First-principles data

r2SCAN run on spinel Zr3N4, at a temperature of 300 K finished: cubic-to-harmonic force ratio in percent at classical thermal displacements = 13, percent of heat-carrying phonon scattering due to four-phonon processes = 7, 100 × κ_C/(κ_P + κ_C) = 7